Computed values

r²SCAN run on Mn₂Se₂S in P-1 finished: largest atom-resolved magnetic moment = 4.03 μB, spontaneous magnetization = 0.91 T, magnitude of the spin polarisation P at the Fermi energy = 100 %, lowest energy among non-FM spin configurations, referenced to FM = 15 meV per magnetic atom
r²SCAN run on Sr₃Os₂Tc₂O₁₂ in R32 finished: largest atom-resolved magnetic moment = 1.43 μB, spontaneous magnetization = 0.00 T
r²SCAN run on La₂IrO₆ in P2/c finished: largest atom-resolved magnetic moment = 0.85 μB, spontaneous magnetization = 0.00 T, lowest energy among non-FM spin configurations, referenced to FM = -198 meV per magnetic atom
r²SCAN run on Mn2Ir3 in I4/mmm finished: largest atom-resolved magnetic moment = 3.43 μB, spontaneous magnetization = 0.00 T, magnitude of the spin polarisation P at the Fermi energy = 0.0 %, lowest energy among non-FM spin configurations, referenced to FM = -322 meV per magnetic atom
r2SCAN+rVV10 run on iron oxyfluoride (FeOF) in Pca2₁ finished: largest atom-resolved magnetic moment = 3.66 μB, spontaneous magnetization = 0.00 T, lowest energy among non-FM spin configurations, referenced to FM = -365 meV per magnetic atom; vs lab value: FeOF (tetragonal, P42/mnm): ordered moment 4.8 μB (for Fe, neutron diffraction)
r2SCAN+rVV10 run on HfVF8 in Cccm (remark: the magnetic order is undecided) finished: largest atom-resolved magnetic moment = 0.75 μB, spontaneous magnetization = 0.09 T, lowest energy among non-FM spin configurations, referenced to FM = 0.0 meV per magnetic atom
r²SCAN run on CuIrNb₂O₈ in Imm2 finished: largest atom-resolved magnetic moment = 0.75 μB, spontaneous magnetization = 0.17 T, magnitude of the spin polarisation P at the Fermi energy = 71 %, lowest energy among non-FM spin configurations, referenced to FM = 5 meV per magnetic atom
r²SCAN run on ThCoSi in I4₁md finished: largest atom-resolved magnetic moment = 0.78 μB, spontaneous magnetization = 0.15 T, magnitude of the spin polarisation P at the Fermi energy = 1 %, lowest energy among non-FM spin configurations, referenced to FM = 10 meV per magnetic atom